AuCa2As in Fm-3m
functional: PET-OMAD, harmonic (on a structure that the potential relaxed and DFT didn't)
upper edge divided by lower edge of the lowest-frequency gap in the phonon spectrum computed with a machine-learning force field (1 without a gap): 1.37
ZPE (MLIP): 22.3 meV/atom
S_vib (298 K, MLIP): 171.6 J/(mol K)
constant-volume heat capacity C_V at 298 K (MLIP, harmonic approximation): 96.4 J/(mol K)

PtCaAs in P6_3/mmc
functional: PBEsol, harmonic
ratio of upper to lower edge frequency of the lowest phonon band gap (PBEsol, 1 if no gap): 1.19
harmonic ZPVE at the GGA-PBEsol level: 24.8 meV/atom
S_vib (298 K, PBEsol): 120.6 J/(mol K)
harmonic C_v(298 K) from PBEsol: 71.7 J/(mol K)